1. Ir2B3 (P63/mmc): mBEEF unit cell volume (10 atoms) 99.34 Å³